DFT results

compound & method & electric field gradient (EFG) V_zz at carbon nuclei [×10²¹ V/m²] & (V_xx − V_yy)/V_zz at the C site \\
\hline
tetragonal YbC2 & DFT (r2SCAN) & -6.51 & 0.00 \\